Calculated properties

tetragonal AlInSb2 (P-4m2)
functional: derived from DFT (r2SCAN)
band gap of the r2SCAN starting point for G0W0: 0.97 eV

tetragonal SnHgTl2Te4 (I-42m)
functional: derived from DFT (r2SCAN)
band gap of the r2SCAN starting point for G0W0: 0.24 eV

orthorhombic MoBi2O6 (Cmce)
functional: derived from DFT (r2SCAN)
band gap of the r2SCAN starting point for G0W0: 0.45 eV